{"compound": "Na2HfSi2O7", "space_group": "P-1", "system": "F on O's site, site 2i at 0.39 0.37 0.66", "method": "r2SCAN with HSE06 band edges", "transition level above valence band (+1/-1) [eV]": 5.18, "transition level below conduction band (+1/-1) [eV]": 1.30}
{"compound": "monoclinic HfO2", "system": "complex formed by Ta at the Hf position and C at the O position", "method": "HSE06", "remark": "C_O–Ta_Hf(+7) may not be converged", "net spin moment (charge +7) [μB]": 0}
{"compound": "triclinic CrO3V", "space_group": "P1, no. 1", "method": "r2SCAN+U", "electrons per atom (filled shells, Cr 3d)": 4.1, "band centre from the valence band top (filled shells, Cr 3d) [eV]": -3.18, "electrons per atom (filled shells, V 3d)": 3.1, "band centre from the valence band top (filled shells, V 3d) [eV]": -2.48, "electrons per atom (filled shells, O 2p)": 5.0, "band centre from the valence band top (filled shells, O 2p) [eV]": -4.64}
{"compound": "monoclinic PdS2SeSi", "space_group": "C2/m, no. 12", "method": "HSE03", "calculated widest gap near the Fermi level [eV]": 1.971, "calculated gap between filled and empty levels [eV]": 1.971}
{"compound": "hexagonal NiSc2", "space_group": "P-62m, no. 189", "method": "r²SCAN", "volume [Å³ per atom]": 18.8}
{"compound": "MnAgAu2", "space_group": "I-4m2", "method": "r²SCAN", "electrons per atom (filled shells, Mn 3d)": 5.4, "band centre from the Fermi level (filled shells, Mn 3d) [eV]": -3.64, "electrons per atom (filled shells, Ag 4d)": 9.8, "band centre from the Fermi level (filled shells, Ag 4d) [eV]": -5.00, "electrons per atom (filled shells, Au 5d)": 9.7, "band centre from the Fermi level (filled shells, Au 5d) [eV]": -4.75}
{"compound": "trigonal CrDyO6Te", "space_group": "P-31c, no. 163", "method": "r2SCAN+U", "shear modulus [GPa]": 82.0, "Young's modulus [GPa]": 211, "Poisson ratio": 0.29, "density [g/cm³]": 6.60, "hydrostatic bulk modulus [GPa]": 161, "universal anisotropy index": 0.49}
{"compound": "tetragonal NbO4Y", "space_group": "I41/amd, no. 141", "method": "r²SCAN", "lowest optical phonon at the zone centre (negative if imaginary) [cm⁻¹]": 87.26, "mean electronic relative permittivity": 3.771, "long-wavelength refractive index (mean over directions)": 1.942, "birefringence (extraordinary less ordinary index)": 0.146}
{"compound": "Sc3Ru3Ge2Si", "space_group": "P-62m", "method": "MACE-MPA-0 (machine-learned potential)", "energy of formation [eV per atom]": -0.89}
{"compound": "YAB (Al3B4O12Y)", "space_group": "R32, no. 155", "system": "(11-23) surface, terminated by O over 2 O and, on the other side, terminated by 3 O over B", "method": "r²SCAN", "mean surface energy [J/m²]": 1.29, "filled surface states above valence top [eV]": 1.22, "empty surface states below conduction bottom [eV]": 0.76, "mean tensile surface stress averaged over directions [N/m]": 1.7}
{"compound": "gersdorffite-P213 (AsNiS)", "system": "neutral Ni-on-As antisite defect, relative to the pure elements, supercell of 24 atoms", "method": "LDA", "remark": "doubtful: it includes the strain energy of another functional's geometry", "defect formation energy [eV]": 2.05}
{"compound": "rhombohedral Ho3PaS8Tl3", "space_group": "R-3m, no. 166", "method": "r2SCAN+rVV10", "remark": "4f levels left out", "energy above hull [meV/atom]": 32, "density [g/cm³]": 6.47, "net moment without 4f moments [μB per formula unit]": 0.00, "formation energy with spin-orbit coupling [eV/atom]": -1.711}
{"compound": "Ta3Sb(PO4)6", "space_group": "R3", "method": "r²SCAN", "field gradient Vzz (Sb) [×10²¹ V/m²]": -2.78, "field gradient's asymmetry (Sb)": 0.00, "quadrupole coupling size (Sb) [MHz]": 36.5, "highest NQR line (Sb) [MHz]": 11.0}
{"compound": "monoclinic AgBr6InRb", "space_group": "C2, no. 5", "method": "HSE06", "calculated band gap [eV]": 1.16}
{"compound": "triclinic Ag2Co3O14P4", "space_group": "P-1, no. 2", "method": "r2SCAN+U", "bulk over shear modulus": 2.81, "longitudinal sound speed [km/s]": 5.73, "transverse sound speed [km/s]": 2.81, "mean sound speed [km/s]": 3.16, "Debye temperature [K]": 417, "minimum lattice thermal conductivity [W/(m K)]": 1.2}
{"compound": "orthorhombic CoCuPd8", "space_group": "Cmmm, no. 65", "method": "LDA", "net moment [μB per atom]": 0.40}
{"compound": "tetragonal Ba3In2O6", "space_group": "I4/mmm, no. 139", "system": "n-type carriers", "method": "r2SCAN+SOC", "Seebeck coefficient at 600 K (doping 1e+18 per cm³) [μV/K]": -478, "Seebeck coefficient at 600 K (doping 1e+19 per cm³) [μV/K]": -284, "Seebeck coefficient at 600 K (doping 1e+20 per cm³) [μV/K]": -119}
{"compound": "ThTe(110) (Pm-3m) on MoN(10-10) (P63mc)", "method": "r2SCAN+rVV10", "work of separation [J/m²]": 3.13, "shortest distance across [Å]": 2.17, "contact potential [eV]": -1.74}
{"compound": "monoclinic Al2O4Sr", "space_group": "C2, no. 5", "system": "p-type carriers", "method": "HSE06+SOC", "remark": "The holes are so heavy that they may hop rather than move in bands, which the calculation assumes", "highest power factor over relaxation time (300 K) [×10¹⁰ W/(m K² s)]": 10, "highest power factor over relaxation time (600 K) [×10¹⁰ W/(m K² s)]": 11, "highest power factor over relaxation time (900 K) [×10¹⁰ W/(m K² s)]": 11}
{"compound": "hexagonal CuEu4PdZn2", "space_group": "P-6m2, no. 187", "method": "rVV10", "remark": "doubtful", "density of states within about 0.2 eV of the Fermi level [states/eV per atom]": 1.416}
{"compound": "hexagonal Ga3Sc5", "space_group": "P63/mcm, no. 193", "method": "MS2", "net moment [μB per atom]": 0.00}
{"compound": "monoclinic NpRb2S6Sr2", "space_group": "C2/m, no. 12", "method": "r2SCAN+rVV10", "sizes of spin moments (with spin-orbit coupling, Np) [μB]": 1.49}
{"compound": "cubic AgCuSn", "space_group": "F-43m, no. 216", "system": "In at the Ag position, 1 out of 8", "method": "PBEsol", "density of states within about 0.4 eV of the Fermi level [states/eV per atom]": 0.362}
{"compound": "cubic Ga4Re24Zr", "space_group": "I-43m, no. 217", "system": "face: (1 0 0)", "method": "a learned potential, on slabs that it relaxed and DFT didn't", "mean surface energy of the equilibrium shape, from slabs that a learned potential relaxed and DFT didn't [J/m²]": 3.24, "share of the equilibrium shape on its main form of face, from slabs that a learned potential relaxed and DFT didn't [%]": 45, "flatness of the equilibrium shape, from slabs that a learned potential relaxed and DFT didn't": 1, "elongation of the equilibrium shape, from slabs that a learned potential relaxed and DFT didn't": 1, "sphericity of the equilibrium shape, from slabs that a learned potential relaxed and DFT didn't": 0.96, "share of the equilibrium shape on {100}, from slabs that a learned potential relaxed and DFT didn't [%]": 45}